{"formula": "Pt₅Mg₂Sb", "sg": "Pbam, #55", "xc": "r²SCAN", "DOS(EF) [per eV per atom]": 0.43}
{"formula": "MgNi4Al3", "sg": "R-3m", "xc": "r²SCAN", "DOS(EF) [per eV per atom]": 0.45}
{"formula": "Zr4TiFe5", "sg": "P4/mmm", "xc": "r²SCAN", "DOS(EF) [per eV per atom]": 0.87}
{"formula": "Au₅Pd₆Mg", "sg": "Immm, #71", "xc": "r²SCAN", "DOS(EF) [per eV per atom]": 0.45}
{"formula": "InNi₅Te", "sg": "P4/mmm, #123", "xc": "r²SCAN", "DOS(EF) [per eV per atom]": 0.59}
{"formula": "Y4Mg3Cu", "sg": "P4/mmm", "xc": "r²SCAN", "DOS(EF) [per eV per atom]": 0.73}
{"formula": "Ga₂Ag₄Ca", "sg": "R3̄m, #166", "xc": "r²SCAN", "DOS(EF) [per eV per atom]": 0.34}
{"formula": "Sr6Ge2NS", "sg": "P21/c", "xc": "r2SCAN+rVV10", "DOS(EF) [per eV per atom]": 0.57}
{"formula": "AlMn₄Hf₅", "sg": "P4/mmm, #123", "xc": "r²SCAN", "DOS(EF) [per eV per atom]": 0.68}
{"formula": "InAuZr₂", "sg": "I4/mmm, #139", "xc": "r²SCAN", "DOS(EF) [per eV per atom]": 0.72}
{"formula": "Sc₃C₄", "sg": "P4/mnc, #128", "xc": "r²SCAN", "DOS(EF) [per eV per atom]": 0.19}
{"formula": "Pr2Fe2Si2C", "sg": "C2/m", "xc": "r²SCAN", "DOS(EF) [per eV per atom]": 0.28}
{"formula": "TaNi2Ir", "sg": "Cmcm", "xc": "r²SCAN", "DOS(EF) [per eV per atom]": 0.28}
{"formula": "BaMgPdSn2", "sg": "P4/nmm", "xc": "r²SCAN", "DOS(EF) [per eV per atom]": 0.42}
{"formula": "PtRh₂Co", "sg": "P4/mmm, #123", "xc": "r²SCAN", "DOS(EF) [per eV per atom]": 0.81}
{"formula": "Fe₅V₄Ta", "sg": "P4/mmm, #123", "xc": "r²SCAN", "DOS(EF) [per eV per atom]": 0.76}
{"formula": "Ti2NbPtN", "sg": "P4/mmm", "xc": "r²SCAN", "DOS(EF) [per eV per atom]": 0.57}
{"formula": "YLa₆Te₈", "sg": "Fm3̄m, #225", "xc": "r2SCAN+rVV10", "DOS(EF) [per eV per atom]": 0.53}
{"formula": "Mn₄Ti₃P₄", "sg": "Immm, #71", "xc": "r²SCAN", "DOS(EF) [per eV per atom]": 0.56}
{"formula": "MnPtZnGa", "sg": "I-4m2", "xc": "r²SCAN", "DOS(EF) [per eV per atom]": 0.29}
{"formula": "Ni₃Y₂", "sg": "Immm, #71", "xc": "r²SCAN", "DOS(EF) [per eV per atom]": 0.97}
{"formula": "HfUS₄", "sg": "Imma, #74", "xc": "r2SCAN+rVV10", "DOS(EF) [per eV per atom]": 0.20}
{"formula": "CuNi₄", "sg": "Immm, #71", "xc": "r²SCAN", "DOS(EF) [per eV per atom]": 0.99}
{"formula": "Ni₃FeP₂", "sg": "Ibam, #72", "xc": "r²SCAN", "DOS(EF) [per eV per atom]": 0.26}
{"formula": "Ta4FeSi3", "sg": "I4/mcm", "xc": "r²SCAN", "DOS(EF) [per eV per atom]": 0.35}
{"formula": "Be₂PtCo", "sg": "Fm3̄m, #225", "xc": "r²SCAN", "DOS(EF) [per eV per atom]": 0.22}
{"formula": "La2Pd4AuGa3", "sg": "P-4m2", "xc": "r²SCAN", "DOS(EF) [per eV per atom]": 0.59}
{"formula": "Ca2PtZn6", "sg": "P-3m1", "xc": "r²SCAN", "DOS(EF) [per eV per atom]": 0.37}
{"formula": "TlLiK₂Sb₂", "sg": "Ibam, #72", "xc": "r2SCAN+rVV10", "DOS(EF) [per eV per atom]": 0.078}
{"formula": "IrZrSc₂", "sg": "Pnma, #62", "xc": "r²SCAN", "DOS(EF) [per eV per atom]": 1.05}
{"formula": "ordered W₀.₅Mo₀.₅Ru₃", "sg": "P6̄m2, #187", "xc": "r²SCAN", "DOS(EF) [per eV per atom]": 0.99}
{"formula": "Ag₂PdRhBa₆", "sg": "P2₁/c, #14", "xc": "r²SCAN", "DOS(EF) [per eV per atom]": 0.73}